Computed values

## TiAu5 in Cmmm
PBEsol+DMFT results
electronic heat capacity coefficient γ: 19.308 mJ/(mol K²)

## intermetallic Nb2IrAl3 in P6_3/mmc
PBEsol+DMFT results
electronic heat capacity coefficient γ: 8.220 mJ/(mol K²)